Computed values

Calculations on cubic La2Hf2O7(110) deposited on tetragonal Ba2ZrS4(110) with r2SCAN+rVV10 yield an ideal work of separation of 0.87 J/m², a smallest cross-interface atomic separation of 1.96 Å and an interfacial dipole energy of -0.91 eV.
Calculations on monoclinic C8H5NO3 (P2_1/c) with HSE06 hybrid DFT yield a calculated minimum direct band gap of 2.82 eV and a calculated Eg^SOC of 2.80 eV.
With r2SCAN meta-GGA, we obtain for trigonal SrTiTeO6 (P312) a calculated minimum direct band gap of 3.27 eV and a calculated Eg^SOC of 3.09 eV.
Calculations on Th2O(PO4)2 (Cmce) with r2SCAN meta-GGA yield a number of electrons in occupied 2p states per O atom of 4.8 and a VBM-referenced center of mass of the occupied O 2p partial DOS of -2.31 eV.
With MS-PBEl, we obtain for Ni substituting for Au in δ-AuSn (P63/mmc) (1 in 16) (remark: doubtful: it includes the strain energy of another functional's geometry) an energy of substitution of 0.03 eV.
With r2SCAN meta-GGA, we obtain for orthorhombic Pd5Pt6Al (Cmmm) an average Bader volume of Pd of 14.2 Å^3, an average Bader volume of Pt of 17.1 Å^3 and an average Bader volume of Al of 5.1 Å^3.
Calculations on orthorhombic vanadium monotelluride (VTe) (Cmcm) with DFT (PBEsol) yield a max. atomic spin moment ms of 1.934 μ_B.
Calculations on rhombohedral Ba2SrZn9 (R-3m) with r2SCAN meta-GGA yield a formation enthalpy of -0.18 eV/atom.
With DFT (PBEsol), we obtain for RbKMg2Sb2 (P4mm) (remark: doubtful) a low-frequency dielectric constant of 12.5.
Calculations on trigonal LiCeSnCl6 (P-31c) with r2SCAN+U yield a mean atomic volume of 27.7 Å^3/atom.
Calculations on rhombohedral ordered AlP0.6As0.4 (R3m) with DFT (PBEsol) yield a mean atomic volume of 21.4 Å^3/atom.
Calculations on trigonal Cd7HgSe7Te (P3m1) with DFT (PBEsol) yield a formation enthalpy of -0.48 eV/atom.
Calculations on cubic NiAu3Al8 (Pm-3m) with DFT-LDA (remark: doubtful) yield a DOS within ~0.4 eV of EF of 0.302 states/eV per atom.
Calculations on rhombohedral Tl2RaO2 (R-3m) with r2SCAN+rVV10 yield an energy offset between the first and second valence bands of 0.78 eV.
With r2SCAN+U, we obtain for trigonal MgNi2F6 (P-31m) a formation enthalpy of -2.79 eV/atom.
Calculations on orthorhombic Gd2YMg3AgAu2 (Amm2) with r2SCAN meta-GGA yield an average Bader volume of Gd of 20.3 Å^3, an average Bader volume of Y of 17.6 Å^3, an average Bader volume of Mg of 8.8 Å^3, an average Bader volume of Ag of 43.7 Å^3 and an average Bader volume of Au of 40.1 Å^3.